{"compound": "CsBrCl2", "space_group": "P63/mmc", "system": "+2% biaxial strain in the (0001) plane", "method": "DFT (r2SCAN)", "remark": "doubtful", "hole effective mass mh* harmonically averaged over directions [mₑ]": 2.265}
{"compound": "triclinic C₁₈H₁₀CrO₅", "space_group": "P1̄", "method": "r2SCAN+rVV10 shifted to the HSE06 gap", "refractive index extrapolated to infinite wavelength": 1.96, "electronic contribution to the dielectric constant": 3.84, "RI at 589 nm": 2.08, "static electronic birefringence": 0.249, "birefringence at 589 nm": 0.313, "V-number": 7.7}
{"compound": "hexagonal CoSn₈", "space_group": "P6̄2m", "method": "DFT (r2SCAN)", "C11 [GPa]": 59.1, "C12 [GPa]": 48.3, "C13 [GPa]": 40.2, "C33 [GPa]": 78.2, "C44 [GPa]": 10.5}
{"compound": "CaMgSn6", "space_group": "P4/mmm", "method": "DFT (r2SCAN)", "C11 [GPa]": 65.7, "C12 [GPa]": 42.0, "C13 [GPa]": 40.1, "C33 [GPa]": 69.2, "C44 [GPa]": 12.0, "C66 [GPa]": 21.1}
{"compound": "hexagonal ZrNbGaC", "space_group": "P6̄m2", "method": "HISS", "theoretical band gap [eV]": 0.00}
{"compound": "Ca₀.₃₅Ba₀.₆₅MoO₄", "space_group": "I4₁/a", "system": "chemically disordered alloy", "method": "hybrid DFT (HSE06)", "theoretical band gap [eV]": 5.30}
{"compound": "Eu2SiSe4", "space_group": "P21/m", "method": "r2SCAN+rVV10", "energy above the convex hull [meV/atom]": 60, "cohesive energy [eV atom⁻¹]": 4.48, "density ρ [g/cc]": 5.82}
{"compound": "Rh2SnGe", "space_group": "Pmmn", "method": "DFT (r2SCAN)", "Re εr at 633 nm wavelength": -3.2, "ε2 at 633 nm": 18}